Simulation summary

UTaC2 [R-3m] | r²SCAN+rVV10 | total magnetic moment per formula unit 0.00 μB
CrMnO4 [Cmmm] | r²SCAN (remark: other calculations of this phase find no net moment) | total magnetic moment per formula unit 1.00 μB
Ca7ZnO8 [P4/mmm] | HSEsol | total magnetic moment per formula unit 0.00 μB
SrCaBr2F2 [P4mm] | r²SCAN+rVV10 | total magnetic moment per formula unit 0.00 μB